At the HSE06 level, hole-type charge carriers in rhombohedral NaS2Tm in R-3m, rhombohedral shows a Seebeck coefficient (1e+18 cm⁻³ doping, 600 K) of 685 μV/K, a Seebeck coefficient (1e+19 cm⁻³ doping, 600 K) of 487 μV/K, a Seebeck coefficient (1e+20 cm⁻³ doping, 600 K) of 295 μV/K and a Seebeck coefficient (1e+21 cm⁻³ doping, 600 K) of 134 μV/K.
At the r2SCAN+rVV10 level, Mn2SnSe4 in Pnma (at 300 K) shows a heat-carrier mean free path (median) of 22 nm, a median vg of heat-carrying phonons of 1.9 km s⁻¹ and a median lifetime of heat-carrying phonons of 9.5 ps.
At the r2SCAN level, orthorhombic Hf2PPd8 in Immm, orthorhombic shows an unscreened Drude plasma frequency ħω_p of 3.19 eV, a minimum principal-axis bare plasma energy ħω_p,min of 2.03 eV, an opaque-surface solar absorptance α_sol of 49 %, a T_vis of a 10 nm film of 21 %, a width of the energy range where the principal components of Re ε differ in sign of 0.00 eV and a ⟨ε2^inter⟩ (800–2500 nm) of 22.
At the r2SCAN level, rhombohedral Mn2Sc2Zn15 in R-3m, rhombohedral shows a Sc 3d PDOS at EF (states/eV/Sc atom) of 1.08, a Mn 3d PDOS at EF (states/eV/Mn atom) of 0.68 and a Zn 3d PDOS at EF (states/eV/Zn atom) of 0.008.
At the rVV10 level, ZrTi2Se6 in P-3m1 shows a near-Fermi-level density of states (DOS, window half-width ≈ 0.2 eV) of 0.279 states/eV per atom, a VRH shear modulus G of 23.14 GPa, a modulus of elasticity (Hill average) of 57.66 GPa, an elastic stiffness coefficient c11 of 104.4 GPa, an elastic stiffness coefficient c12 of 24.68 GPa and an elastic stiffness coefficient c13 of 15.58 GPa.
At the DFT (r2SCAN) level, CrRuP in Pnma (start: r²SCAN) shows a r²SCAN bandgap before the G₀W₀ correction of 0.13 eV.
At the r2SCAN level, tetragonal Ni2PdPt9 in P4/mmm, tetragonal shows a spontaneous magnetization of 0.27 T.
At the r2SCAN level, wurtzite MnSe shows a maximum spin moment within an atomic sphere of 4.26 Bohr magnetons and a min E(other magnetic orders) − min E(altermagnetic orders) of -35 meV per magnetic atom.
At the PET-MAD-S 1.6 (machine-learned potential) level, rhombohedral CdLaPS in R-3m, rhombohedral shows a ΔHf of -1.41 eV per atom.
According to r2SCAN+rVV10, Fe2P-type Pd2Si(11-21)/rhombohedral LiCoO2(0001) (remark: this method failed a lab check: work of separation) has an interfacial work of separation of 0.860 J/m2.
According to r2SCAN, La4Pt2Au in I41/amd has a reflectivity at 450 nm of 40 %, a reflectivity at 550 nm of 58 %, a reflectivity at 633 nm of 64 % and a reflectivity at 650 nm of 66 %.
At the N12 level, LaYAuZn in P4mm shows a volume per atom of 24.1 Å³ per atom.